First-principles data

[r2SCAN] Ca3In2Ni7 (#166): formation energy = -0.14 eV/atom